PBEsol gives Cu2Al2S3Te (C2) (+2.25% biaxial strain in the (100) plane) a wavenumber of the lowest-lying optical phonon at the Brillouin zone centre (negative if imaginary) of 68.86 1/cm. r2SCAN gives Rh6Zr5Hf (C2/m, No. 12) an unscreened Drude plasma energy of 3.71 eV, a minimum unscreened plasma energy over polarizations of 2.51 eV, a lowest plasmon energy of 12.29 eV, a solar absorptance at zero transmittance of 44 %, a luminous transmittance T_lum for a 10 nm thin film of 24 % and a hyperbolic bandwidth of 0.00 eV. r2SCAN shifted to the HSE06 gap predicts that BaN3Cl (P2_1/m, No. 11) has a refractive index at 589 nm for light polarized along b of 1.67, a 589 nm index of refraction with vibration direction nearly normal to (001) of 1.68 and a RI at 589 nm (vibration direction 5° from a) of 2.26. r2SCAN gives IrRuYGe2 (I-4m2, No. 119) an ε′(633 nm) of 5.2 and an imaginary part of the dielectric function at 633 nm of 15. r2SCAN gives La2Pt3AlSi4 (P-4m2) a C11 of 219 GPa, a C12 of 79.9 GPa, a C13 of 111 GPa, a C33 of 211 GPa and a C66 of 48.9 GPa. Experiment gives unstrained Cr5B3 (I4/mcm) a band gap of 0 eV (metallic, no gap). optB86b-vdW predicts that Cr5B3 (I4/mcm, No. 140) (+1.5% (001) biaxial strain, out-of-plane dimension fixed) has a computed bandgap energy of 0.00 eV. r2SCAN+rVV10 gives C16H12Cd3N2O16 (P-1, No. 2) a C 2p electron count per atom (filled states) of 2.4, a carbon 2p band centre (filled states only, valence band top at zero) of -5.26 eV, an O 2p electron count per atom (filled states) of 4.8 and an oxygen 2p band centre (filled states only, valence band top at zero) of -3.05 eV. r2SCAN gives SrBa3O4 (Cmmm, No. 65) an incompressibility of 79 GPa.